Simulation summary

Q: What does r²SCAN+U give for F₄LiMn (R3, no. 146)?
A: The cell volume (hexagonal axes) is 605.3 Å³ and the number of atoms in the cell is 54.

Task: estimate the r2SCAN result for Ga4PN3 (Pm-3m).
Answer: volume of the conventional unit cell (8 atoms) 91.38 Å³

Task: estimate the r2SCAN result for HfTaV₄ (F4̄3m, no. 216).
Answer: conventional cell volume 373.0 Å³ and number of atoms in the cell 24

Q: What does r2SCAN give for CuHf₂Ta (P4/mmm, no. 123)?
A: The unit cell volume (Z = 1) is 74.10 Å³.